tetragonal Ta5Ge3 (space group #140) by r2SCAN → phonon entropy at 50 K 24.0 J/(mol K), phonon entropy at 100 K 87.2 J/(mol K), phonon entropy at 200 K 193.6 J/(mol K), phonon entropy at 298 K 266.4 J/(mol K), phonon entropy at 600 K 400.8 J/(mol K), phonon entropy at 1000 K 502.4 J/(mol K)